DFT results

formula, theory, remark, valence band discontinuity ΔEv (positive if higher in the film) [eV], conduction band discontinuity ΔEc (positive if higher in the film) [eV]
α-Ge₃N₄(101̄0)/cubic InAs(110) heterointerface, r2SCAN+rVV10 with HSE06 band edges, -, -1.52, 2.01
"cubic C(110)/orthorhombic ScAlN₂(110) [wurtzite (10-10)] heterointerface, fit 2", r2SCAN+rVV10 with HSE06 band edges, -, 1.23, 2.32
cubic CdS(100)/orthorhombic BaZnOS(010) heterointerface, r2SCAN+rVV10 with HSE06 band edges, -, 0.251, -1.02
"cubic SrCl₂(111)/orthorhombic RuGa₂(001) heterointerface, fit 2", r2SCAN+rVV10 with HSE06 band edges, -, -4.56, 1.49
Fm-3m LuN(100) on P63/mmc MoSe2(0001), r2SCAN+rVV10 with HSE06 band edges, -, 0.690, 0.353
cubic MnS(100)/scheelite CaWO₄(001) heterointerface, r2SCAN+rVV10 with HSE06 band edges, -, 3.67, 0.91
cubic InP(110)/tetragonal ZnSnAs₂(110) heterointerface, r2SCAN+rVV10 with HSE06 band edges, not checked against measurements, -0.52, 0.22
cubic SrF₂(111)/rhombohedral KLaO₂(0001) heterointerface, r2SCAN+rVV10 with HSE06 band edges, -, -6.17, -2.23
α-CdP₂(100)/scheelite CaWO₄(001) heterointerface, r2SCAN+rVV10 with HSE06 band edges, -, 3.79, 0.323
cubic GaAs(111)B/wurtz-stannite Cu₂HgSiSe₄(010) heterointerface, r2SCAN+rVV10 with HSE06 band edges, -, 0.89, 1.15
tetragonal SnO₂(110)/P-AuBr(001) heterointerface, r2SCAN+rVV10 with HSE06 band edges, -, -2.65, -2.31
F-43m GaP(110) on C2/c NdNbO4(010), r2SCAN+rVV10 with HSE06 band edges, 4f levels left out, 3.28, 0.31